DFT results

[r²SCAN + spin-orbit coupling] monoclinic Ge2 Pt1 Se2 Te2 (C2/m) (remark: The undoped crystal's own electrons and holes change the coefficient by 10 μV/K or more up to 10¹⁸ per cm³ at 300 K, up to 10¹⁹ at 600 K and up to 10²⁰ at 900 K, and the second set's often at heavier doping and lower temperature too. Those values, of which some even have their sign reversed, hang on the gap, and on giving electrons and holes the same relaxation time. r2SCAN usually makes a gap too narrow. HSE06 gives these bands a gap of 0.40 eV): intrinsic electrical conductivity divided by the relaxation time at room temperature = 0.12 ×10¹⁸ per Ω m s, intrinsic electrical conductivity divided by the relaxation time at 600 K = 1.2 ×10¹⁸ per Ω m s, intrinsic electrical conductivity divided by the relaxation time at 900 K = 3.9 ×10¹⁸ per Ω m s